LiBiSiS₄ in P4/nbm / r2SCAN+rVV10 / conventional cell volume (Z = 2) 310.8 Å³
Ti₂WN₃ in I4/mmm / LAK / conventional cell volume (12 atoms) 120.0 Å³ / volume per atom 9.998 Å³
K₅SbSe₄ in Cmc2₁ / HSE06+D3 / conventional cell volume 1309 Å³ / number of atoms in the cell 40 / volume per atom 32.73 Å³
chalcopyrite CuBSe₂ / HSE06 hybrid DFT / conventional cell volume (16 atoms) 271.3 Å³
Al3P2As in Imm2 / GFN1-xTB (tight binding) / conventional cell volume 257.0 Å³ / number of atoms in the cell 12
BaCa2PbSe in P4/mmm / DFT (PBE) / conventional cell volume (Z = 1) 191.6 Å³ / volume per atom 38.32 Å³
SrCaFe₄O₈ in Imm2 / PBE+U / conventional cell volume (28 atoms) 401.2 Å³
sodium antimonite in C2/c / DFT (PBEsol) / conventional cell volume 242.5 Å³ / number of atoms in the cell 16
Cs₂RuH₆Te in P3̄m1 / r2SCAN meta-GGA / conventional cell volume (10 atoms) 205.9 Å³
MgIrAs₂Se₆ in P2₁ / r2SCAN+rVV10 / conventional cell volume 1858 Å³ / number of formula units Z 8 / volume per atom 23.22 Å³
zinc-blende SiGe in F-43m / DFT (PBE) / conventional cell volume 176.7 Å³ / number of formula units Z 4
Ba3Mg2Zn3 in Cmcm / r2SCAN meta-GGA / conventional cell volume 1054 Å³ / number of atoms in the cell 32 / volume per atom 32.93 Å³
Au8In3Sn in R3m / r2SCAN meta-GGA / conventional cell volume (hexagonal axes) 744.0 Å³ / number of formula units Z 3 / volume per atom 20.67 Å³
fcc titanium / spline MEAM (force field) / conventional cell volume 71.30 Å³ / number of atoms in the cell 4
AgBi₂PO₆ in P2/m / PBEsol+D3(BJ) / conventional cell volume 135.0 Å³ / number of atoms in the cell 10 / volume per atom 13.50 Å³
Si₃GeC₄ in P4̄3m / AM05 / conventional cell volume 85.80 Å³ / number of atoms in the cell 8
LiSrBi in Pnma / r2SCAN+rVV10 / conventional cell volume 342.7 Å³ / number of atoms in the cell 12
MgCuAgSiSe₄ in I4̄ / DFT-LDA / conventional cell volume 362.0 Å³ / number of atoms in the cell 16
TaCoCu in Imma / DFT (PBEsol) / conventional cell volume 152.3 Å³ / number of formula units Z 4 / volume per atom 12.69 Å³
Pt₄AuCuSn₂ in Amm2 / r2SCAN meta-GGA / conventional cell volume 263.2 Å³ / number of atoms in the cell 16
Rb6MgTl6Sn6 in R-3 / r2SCAN meta-GGA / conventional cell volume (hexagonal axes, 57 atoms) 2192 Å³
Fe₇Mn₃ in P3m1 / r2SCAN meta-GGA (remark: doubtful: the cells may be in different spin or electronic states, so their differences needn't come from the stated change) / conventional cell volume 100.3 Å³ / number of formula units Z 1 / volume per atom 10.03 Å³
AgCuZn₂ in I4̄m2 / DFT (PBEsol) / conventional cell volume 110.5 Å³ / number of atoms in the cell 8
AlCu7 in P-6m2 / DFT (PBEsol) / conventional cell volume 93.42 Å³ / number of formula units Z 1
Zn₄SSe₂Te in Pmm2 / r2SCAN meta-GGA / conventional cell volume 185.9 Å³ / number of formula units Z 1
Ta₈CuRuRh₂ in I4/mmm / r2SCAN meta-GGA / conventional cell volume (24 atoms) 396.8 Å³
BaOs4Sb12 in Im-3 / r2SCAN+rVV10 / conventional cell volume (34 atoms) 821.8 Å³ / volume per atom 24.17 Å³
zinc-blende gallium antimonide in F4̄3m / HSE06 hybrid DFT / conventional cell volume (8 atoms) 231.0 Å³
LuVO₃ in Pnma / HSE06 hybrid DFT / conventional cell volume (Z = 4) 218.6 Å³ / volume per atom 10.93 Å³
CaZnSn in Cmc2₁ / DFT (PBEsol) / conventional cell volume 274.3 Å³ / number of formula units Z 4
Ga₃BAs₄ in Pmn2₁ / r2SCAN meta-GGA / conventional cell volume (16 atoms) 322.2 Å³
InGa₂Te₃ in C2/m / r2SCAN meta-GGA / conventional cell volume (Z = 4) 817.9 Å³